| Crystal | Symmetry | Theory | Remark | Result |
|---|---|---|---|---|
| AcCo2Si2 | P4/nmm, #129 | r²SCAN | - | cell volume V (Z = 2) 170.8 Å³ |
| La2ZnNiO6 | R-3, #148 | r2SCAN+U | - | unit cell volume (hexagonal axes) 345.3 Å³; number of formula units Z 3 |
| Ni3Pt4Cu | P4/mmm, #123 | EAM (force field) | - | cell volume 101.2 Å³; number of formula units Z 1 |
| TiAg3 | Pm-3m, #221 | PBEsol | - | unit-cell volume (4 atoms) 67.94 Å³ |
| LaAuSbBi | Pmm2 | PBEsol | - | unit cell volume 208.7 Å³; number of formula units Z 2 |
| Li4Sn3GeN4O4 | P1, #1 | PBEsol | - | unit-cell volume 199.0 Å³; number of formula units Z 1 |
| C15 ScAl2 | - | PBE | - | unit cell volume 436.9 Å³; number of atoms in the cell 24 |
| Al6Ge5 | R-3c | r²SCAN | - | unit cell volume (hexagonal axes) 1323 Å³; number of atoms in the cell 66 |
| Si3Ge5 | P-43m, #215 | r²SCAN | - | volume of the unit cell (8 atoms) 173.4 Å³ |
| Al5InN5As | Cm, #8 | r²SCAN | - | volume of the unit cell (24 atoms) 304.0 Å³ |
| YAgSSe | P21, #4 | r²SCAN | - | volume of the conventional unit cell 185.7 Å³; number of formula units Z 2 |
| Al3PSe3 | Cc, #9 | r²SCAN | - | unit cell volume 658.8 Å³; number of formula units Z 4 |
| Hf6TiN8 | P-1, #2 | r²SCAN | - | cell volume 179.1 Å³; number of formula units Z 1 |
| V5Se4 | C2/m | r²SCAN | - | unit cell volume 330.8 Å³; number of atoms in the cell 18; volume per atom 18.38 Å³ |
| MgLaAl2 | P4/mmm, #123 | optPBE-vdW | - | cell volume V (Z = 1) 96.34 Å³ |
| silver(II) sulfate | I-4, #82 | rMS-RPBEl | doubtful: it relaxed to a cell whose proportions differ from the given one's by over 8% | unit-cell volume (12 atoms) 189.8 Å³ |